Formula	Theory	Remark	Result	lab value
I4/mmm Ba2SnO4(001) on F-43m ScPtSb(100)	r2SCAN+rVV10	-	interfacial work of separation 0.63 J m-2; shortest distance across the interface 2.10 Å; potential step due to the interface dipole -1.63 eV	-
trigonal Ta2C(0001)/cubic InSb(111)A	r2SCAN+rVV10	this method failed a lab check: work of separation	interfacial work of separation 3.04 J m-2	-
tetragonal K2HgO2(001)/orthorhombic Y3TaO7(010)	r2SCAN+rVV10	-	interfacial work of separation 0.721 J m-2; shortest distance across the interface 2.19 Å; potential step due to the interface dipole -3.19 eV	-
monoclinic Ta2Se3(10-1)/orthorhombic AlGaN2(010) [wurtzite (10-10)]	r2SCAN+rVV10	this method failed a lab check: work of separation	interfacial work of separation 0.53 J m-2	-
Pm-3m CoGa(110) on P-4m2 CdZnTe2(100) [zincblende (110)]	r2SCAN+rVV10	this method failed a lab check: work of separation	interfacial work of separation 0.999 J m-2	-
orthorhombic PtGe2(101)/hexagonal InGaO3(10-10), lattice match 2	r2SCAN+rVV10	this method failed a lab check: work of separation	interfacial work of separation 1.12 J m-2	-
fluorite-type SrF2(110)/Au(111) interface	r2SCAN+rVV10	this method failed a lab check: a work of adhesion's change between two substrates	interfacial work of separation 0.45 J m-2; adhesion energy Wad (capped at twice the metal's surface energy) 0.45 J m-2; contact angle 129 degrees	-
tetragonal AlGaAs2(100) [zincblende (110)]/rock-salt HoN(100)	r2SCAN+rVV10	-	interfacial work of separation 0.906 J m-2; shortest distance across the interface 1.93 Å; potential step due to the interface dipole 2.07 eV	-
F-43m BeTe(110) on C2 BaTi2O5(10-1)	r2SCAN+rVV10	-	interfacial work of separation 1.09 J m-2; shortest distance across the interface 1.56 Å; potential step due to the interface dipole 1.07 eV	-
fcc Pt(110)/trigonal CaI2(0001)	r2SCAN+rVV10	this method failed a lab check: work of separation	interfacial work of separation 0.612 J m-2	-
cubic TmAu(110)/orthorhombic Mo2C(010)	r2SCAN+rVV10	-	interfacial work of separation 3.26 J m-2; shortest distance across the interface 2.26 Å; V_CPD -0.62 eV	-
Fd-3m Bi2Ru2O7(111) on P63/m Si3N4(0001)	r2SCAN+rVV10	this method failed a lab check: work of separation	interfacial work of separation 3.45 J m-2	-
orthorhombic SrRuO3(010)/tetragonal BaMoO4(001)	r2SCAN+rVV10	this method failed a lab check: work of separation	interfacial work of separation 1.53 J m-2	-
Fm-3m Al(100) on I4/mmm Rb2HgO2(001)	r2SCAN+rVV10	this method failed a lab check: work of separation	interfacial work of separation 0.268 J m-2	-
tetragonal Zr3Ge(100)/orthorhombic PdS2(001)	r2SCAN+rVV10	this method failed a lab check: work of separation	interfacial work of separation 4.25 J m-2	-
Au(001) on Al2O3(0001) (corundum structure)	r2SCAN+rVV10	this method failed a lab check: a work of adhesion's change between two substrates	interfacial work of separation 0.980 J m-2; adhesion energy Wad (capped at twice the metal's surface energy) 0.980 J m-2; contact angle 107 degrees	Au on Al2O3: work of adhesion = 0.53 J/m² (polycrystal, sintered at 1000 C in air)
Fm-3m Al(111) on Cmcm FeAl6(111), fit 2	r2SCAN+rVV10	-	interfacial work of separation 1.80 J m-2; shortest distance across the interface 2.43 Å; V_CPD -0.323 eV	-
cubic FeCo(110)/cubic V3Sb(110)	r2SCAN+rVV10	-	interfacial work of separation 4.98 J m-2; shortest distance across the interface 2.27 Å; V_CPD 1.17 eV	-
tetragonal Ba2HfS4(001)/trigonal CdAs2O6(10-12)	r2SCAN+rVV10	-	interfacial work of separation 1.16 J m-2; shortest distance across the interface 2.25 Å; potential step due to the interface dipole -2.51 eV	-
I4/mmm NbGa3(101) on P4/mbm Nb3Si2(111)	r2SCAN+rVV10	-	interfacial work of separation 3.83 J m-2; shortest distance across the interface 2.35 Å; V_CPD 0.40 eV	-
cubic LaMg(100)/cubic HfPdSn(100)	r2SCAN+rVV10	this method failed a lab check: work of separation	interfacial work of separation 2.17 J m-2	-
P-4m2 InGaAs2(100) [zincblende (110)] on P-3m1 Ba3MgNb2O9(11-20)	r2SCAN+rVV10	-	interfacial work of separation 0.937 J m-2; shortest distance across the interface 2.18 Å; potential step due to the interface dipole 1.06 eV	-
orthorhombic Li2PdO2(011)/hexagonal MoSe2(0001)	r2SCAN+rVV10	-	interfacial work of separation 0.454 J m-2; shortest distance across the interface 2.67 Å; potential step due to the interface dipole -0.469 eV	-
Fm-3m Pt(111) on R-3 In6WO12(0001)	r2SCAN+rVV10	this method failed a lab check: work of separation	interfacial work of separation 1.24 J m-2	-
cubic BAs(110)/cubic ZnS(110)	r2SCAN+rVV10	-	interfacial work of separation 0.65 J m-2; shortest distance across the interface 1.95 Å; potential step due to the interface dipole 0.36 eV	-
hexagonal Pt2B(10-10)/fcc Al(100), lattice match 2	r2SCAN+rVV10	-	interfacial work of separation 3.30 J m-2; shortest distance across the interface 2.16 Å; V_CPD 1.16 eV	-
L12 ScRh3(100)/cubic ScNiBi(100)	r2SCAN+rVV10	this method failed a lab check: work of separation	interfacial work of separation 3.35 J m-2	-
Pm-3m NiAl(110) on Cmcm FeAl6(001)	r2SCAN+rVV10	-	interfacial work of separation 2.89 J m-2; shortest distance across the interface 2.39 Å; V_CPD 0.289 eV	-
RuAl(110) on YF3(001) (β-YF3 structure)	r2SCAN+rVV10	this method failed a lab check: a work of adhesion's change between two substrates	interfacial work of separation 0.720 J m-2; adhesion energy Wad (capped at twice the metal's surface energy) 0.723 J m-2; contact angle 137 degrees	-
zircon-type ZrSiO4(100)/cubic CdSe(110)	r2SCAN+rVV10	-	interfacial work of separation 0.84 J m-2; shortest distance across the interface 2.24 Å; potential step due to the interface dipole 0.02 eV	-
fluorite CaF2(110)/cubic HfPdSn(110)	r2SCAN+rVV10	-	interfacial work of separation 1.00 J m-2; shortest distance across the interface 2.00 Å; potential step due to the interface dipole -2.62 eV	-
rock salt-type MgO(110)/In(101) interface	r2SCAN+rVV10	this method failed a lab check: a work of adhesion's change between two substrates	interfacial work of separation 1.17 J m-2; adhesion energy Wad (capped at twice the metal's surface energy) 1.03 J m-2; contact angle 0 degrees	-